Calculated properties

PBE gives cubic Al3Ag in #221 a unit-cell volume of 67.81 Å³ and a number of atoms in the cell of 4. SCAN gives orthorhombic Si7C in #25 a unit-cell volume of 137.4 Å³ and a number of formula units Z of 1. LDA gives KMgHBr2 in Pmmm a unit-cell volume (5 atoms) of 109.5 Å³. r2SCAN predicts that tetragonal SmNi3Ge3 in #139 has a unit-cell volume of 422.5 Å³ and a number of formula units Z of 4. PBE gives monoclinic NaCoCl3 in #9 a unit-cell volume (Z = 4) of 606.0 Å³. r2SCAN gives L10 CuAu a unit-cell volume of 29.06 Å³, a number of formula units Z of 1 and a volume per atom of 14.53 Å³. PET-OMat-S (machine-learned potential) predicts that half-Heusler MgCuSb in #216 has a unit-cell volume of 242.2 Å³ and a number of atoms in the cell of 12. r2SCAN predicts that tetragonal Ni2RuZnC in #123 has a unit-cell volume of 55.80 Å³ and a number of atoms in the cell of 5. r2SCAN predicts that trigonal BaSn3O4 in #164 has a unit-cell volume (16 atoms) of 374.7 Å³. r2SCAN predicts that orthorhombic BaLaCuS2Se in #63 has a unit-cell volume (Z = 4) of 642.3 Å³ and a volume per atom of 26.76 Å³. r2SCANh gives orthorhombic BeAl2S4 in #62 a unit-cell volume (Z = 4) of 552.2 Å³. PBE gives CaMn2B6 in Immm a unit-cell volume of 163.3 Å³ and a number of atoms in the cell of 18. r2SCANh gives orthorhombic HgTiMoO6 in #60 a unit-cell volume (36 atoms) of 432.0 Å³. r2SCAN gives tetragonal Ba2CuWO6 in #139 a unit-cell volume (Z = 2) of 269.8 Å³. LDA gives tetragonal PtPd in #141 a unit-cell volume (8 atoms) of 115.9 Å³. PBEsol predicts that Ta3WO8 in C2/m has a unit-cell volume (Z = 2) of 275.4 Å³. PET-OMat-S (machine-learned potential) gives Ni3Pd3Sn2 in Pmm2 a unit-cell volume (Z = 1) of 118.7 Å³. PBEsol predicts that cubic hafnium dioxide has a unit-cell volume (Z = 4) of 128.5 Å³. r2SCAN gives orthorhombic La2CeAu2Zn2Si4 in #71 a unit-cell volume of 460.0 Å³, a number of atoms in the cell of 22 and a volume per atom of 20.91 Å³. r2SCAN-L predicts that tetragonal In3Ge in #139 has a unit-cell volume (8 atoms) of 201.3 Å³ and a volume per atom of 25.16 Å³. HSE06 gives YGa6As7 in R3m a unit-cell volume (hexagonal axes, 42 atoms) of 1017 Å³. HISS gives rhombohedral In7P2As5 in #160 a unit-cell volume (hexagonal axes, 42 atoms) of 1137 Å³. HSE06 gives cubic Ti6Ga2Se in #225 a unit-cell volume (Z = 4) of 633.4 Å³. PET-OMAD-S (machine-learned potential) predicts that cubic ZrTi3 in #221 has a unit-cell volume of 72.21 Å³, a number of formula units Z of 1 and a volume per atom of 18.05 Å³.